Simulation summary

When TiVMo₂O₆ (R3) is calculated with DFT-PBEsol (remark: doubtful), the cell volume (hexagonal axes) is 305.8 Å³ and the number of atoms in the cell is 30.

We ran GAM on Cu₂InSn (Pmc2₁) (remark: doubtful: it relaxed to a cell whose proportions differ from the given one's by over 8%) and found that its cell volume is 149.5 Å³, its number of formula units Z is 2 and its volume per atom is 18.69 Å³.

We ran DFT-r2SCAN on Li2SrIrF8 (P-1) and found that its cell volume is 163.6 Å³ and its number of atoms in the cell is 12.

We ran DFT-r2SCAN on Sr₂GaAl₃ (Pmm2) and found that its cell volume (6 atoms) is 165.3 Å³.

When A15 V₃Co is calculated with DFT-PBEsol, the cell volume (8 atoms) is 96.71 Å³ and the volume per atom is 12.09 Å³.

When NaTaF₆ (R3̄m) is calculated with DFT-r2SCAN, the cell volume (hexagonal axes, Z = 3) is 380.6 Å³ and the volume per atom is 15.86 Å³.

We ran DFT-PBEsol on CsFe₂Se₃ (Cmcm) and found that its cell volume is 585.9 Å³ and its number of formula units Z is 4.

We ran MACE-MPA-0 (machine-learned potential) on Rh7Co (I4/mmm) and found that its cell volume (16 atoms) is 223.0 Å³.

We ran DFT (LDA) on Sr₂LaTaO₆ (R3̄) and found that its cell volume (hexagonal axes, 30 atoms) is 440.2 Å³.

We ran DFT-PBEsol on SnSiGe2 (P3m1) and found that its cell volume is 99.06 Å³ and its number of formula units Z is 1.

We ran DFT-PBEsol on K₂PdBr₄ (I4/mmm) and found that its cell volume (14 atoms) is 461.9 Å³.

We ran r2SCAN+D3 on NaBaAsSe₃ (P3̄) and found that its cell volume is 349.9 Å³, its number of atoms in the cell is 12 and its volume per atom is 29.16 Å³.

We ran PET-MAD-S 1.6 (machine-learned potential) on Ga₆SbBi₅ (Cm) and found that its cell volume (Z = 2) is 758.1 Å³ and its volume per atom is 31.59 Å³.

When InGaMoO6 (P321) is calculated with DFT-r2SCAN, the cell volume (27 atoms) is 303.2 Å³.

When Ba₄Sc₃O₁₀ (I4/mmm) is calculated with DFT-r2SCAN, the cell volume (Z = 2) is 524.3 Å³.

We ran DFT-PBEsol on RbPdO₆Br (P312) and found that its cell volume is 137.9 Å³ and its number of atoms in the cell is 9.

We ran DFT-r2SCAN on Cd(CN)₂ (C2/m) and found that its cell volume (Z = 2) is 180.9 Å³ and its volume per atom is 18.09 Å³.

We ran r2SCAN+rVV10 on Na₂PtC₂ (P3̄m1) and found that its cell volume is 88.65 Å³ and its number of atoms in the cell is 5.

We ran DFT-r2SCAN on SrRh₂Ge₄ (C2/m) and found that its cell volume (14 atoms) is 280.4 Å³ and its volume per atom is 20.03 Å³.

We ran PET-OMat-S (machine-learned potential) on Ti₃Rh₄Ni (P4/mmm) (remark: doubtful: it relaxed to a cell whose proportions differ from the given one's by over 8%) and found that its cell volume is 114.6 Å³, its number of formula units Z is 1 and its volume per atom is 14.33 Å³.

When LaAu6Si2 (P4/mmm) is calculated with SCAN+rVV10 (remark: doubtful: it relaxed to a cell whose proportions differ from the given one's by over 8%), the cell volume is 164.1 Å³ and the number of formula units Z is 1.

When TaZn (P4/mmm) is calculated with DFT-PBEsol, the cell volume is 30.97 Å³ and the number of atoms in the cell is 2.

We ran DFT-PBEsol on PdFe₂B (Cmcm) and found that its cell volume (16 atoms) is 167.4 Å³.

When Mg6CdZnO8 (Fm-3m) is calculated with DFT-HSE06, the cell volume is 635.5 Å³ and the number of atoms in the cell is 64.

We ran r2SCAN+SOC on Mg₄PdAg₂ (R3̄m) and found that its cell volume (hexagonal axes) is 401.0 Å³ and its number of atoms in the cell is 21.

When CaSnTe2 (P4/mmm) is calculated with DFT-HSE06, the cell volume (Z = 1) is 129.8 Å³.

We ran DFT-r2SCAN on MgCu4Al8 (I4/mmm) and found that its cell volume (Z = 2) is 383.5 Å³.

We ran PET-OMat-S (machine-learned potential) on RuRhCo (P3m1) and found that its cell volume is 78.37 Å³ and its number of formula units Z is 2.

When ZnIn₆Pb₄ (I4/mmm) is calculated with DFT-r2SCAN, the cell volume is 617.8 Å³ and the number of formula units Z is 2.

When AsSCl (P2₁/m) is calculated with r2SCAN+D3(BJ), the cell volume (Z = 2) is 140.4 Å³.

When delafossite ScCuO₂ (R3̄m) is calculated with rigid-ion Morse (force field), the cell volume (hexagonal axes, Z = 3) is 152.7 Å³.

When Co₁₀AgPd₃ (Pm) is calculated with MACE-MPA-0 (machine-learned potential), the cell volume is 176.1 Å³ and the number of atoms in the cell is 14.